Computed values

Task: estimate the r2SCAN+rVV10 with HSE06 band edges result for Cd vacancy in wurtzite CdSe in P63mc (remark: further charges may be stable).
Answer: emission width at 300 K (electron capture at charge -1) 0.34 eV

Q: What does r2SCAN with HSE06 band edges give for the Nb<sub>Hf</sub> defect in rhombohedral Sr<sub>6</sub>CaHf(BO<sub>3</sub>)<sub>6</sub> in #148 (remark: further charges may be stable)?
A: The emission width at 300 K (hole capture at charge 0) is 0.79 eV.

Q: What does r2SCAN+rVV10 with HSE06 band edges give for the I<sub>Te</sub> defect in monoclinic MgBe<sub>2</sub>Te<sub>3</sub> in #9 (4a site at (0.36, 0.4, 0.1))?
A: The emission width at 300 K (hole capture at charge 0) is 0.51 eV.

Task: estimate the r2SCAN with HSE06 band edges result for the C<sub>S</sub> defect in tetragonal Al<sub>2</sub>CS in #122 (remark: further charges may be stable).
Answer: emission width at 300 K (hole capture at charge -2) 0.39 eV

Task: estimate the r2SCAN with HSE06 band edges result for the Vac<sub>O</sub> defect in monoclinic K<sub>6</sub>Si<sub>2</sub>O<sub>7</sub> in #14 (crystallographic site 4e, x/a = 0.43, y/b = 0.66, z/c = 0.63) (remark: further charges may be stable).
Answer: emission width at 300 K (hole capture at charge 0) 0.72 eV

Task: estimate the r2SCAN with HSE06 band edges result for Cr on Cu's site in SrCuSeF in P4/nmm.
Answer: emission width at 300 K (electron capture at charge +1) 0.30 eV

Task: estimate the r2SCAN with HSE06 band edges result for the Vac<sub>Li</sub> defect in orthorhombic lithium orthothioborate in #62 (Wyckoff position 8d at (0.17, 0.51, 0.6)) (remark: further charges may be stable).
Answer: emission width at 300 K (electron capture at charge 0) 0.58 eV

Q: What does r2SCAN with HSE06 band edges give for the Zn<sub>i</sub> defect in sanmartinite (zinc tungstate) (remark: further charges may be stable)?
A: The emission width at 300 K (hole capture at charge +1) is 0.44 eV.

Task: estimate the r2SCAN with HSE06 band edges result for N on Se's site in Mg2SiSe4 in Pnma (site 4c at 0.07 0.25 0.74) (remark: further charges may be stable).
Answer: emission width at 300 K (electron capture at charge 0) 0.43 eV

Q: What does r2SCAN with HSE06 band edges give for the N<sub>O</sub> defect in tilasite (CaMg(AsO<sub>4</sub>)F) (8f site, fractional coordinates 0.11, 0.22, 0.62)?
A: The emission width at 300 K (electron capture at charge 0) is 0.82 eV.

Q: What does r2SCAN+rVV10 with HSE06 band edges give for the Vac<sub>Ba</sub> defect in monoclinic Ba<sub>3</sub>As<sub>14</sub> in #14 (crystallographic site 4e, x/a = 0.18, y/b = 0.16, z/c = 0.37) (remark: further charges may be stable)?
A: The emission width at 300 K (electron capture at charge +2) is 0.28 eV.

Q: What does r2SCAN with HSE06 band edges give for the N<sub>O</sub> defect in fergusonite lanthanum niobate (8f site, fractional coordinates 0.24, 0.47, 0.18)?
A: The emission width at 300 K (electron capture at charge 0) is 0.66 eV.

Q: What does r2SCAN with HSE06 band edges give for the N<sub>O</sub> defect in orthorhombic lead hydroxyiodide in #62?
A: The emission width at 300 K (electron capture at charge 0) is 0.45 eV.

Task: estimate the HSE06 result for Se on Ga's site in chalcopyrite CuGaSe2 in I-42d.
Answer: emission width at 300 K (electron capture at charge 0) 0.30 eV

Q: What does r2SCAN with HSE06 band edges give for the Ba<sub>Sc</sub> defect in tetragonal Ba<sub>2</sub>ScO<sub>3</sub>F in #107 (remark: further charges may be stable)?
A: The emission width at 300 K (electron capture at charge 0) is 0.51 eV.

Task: estimate the r2SCAN with HSE06 band edges result for the Al<sub>i</sub> defect in tetragonal aluminum tantalate in #109 (remark: further charges may be stable).
Answer: emission width at 300 K (hole capture at charge +2) 0.68 eV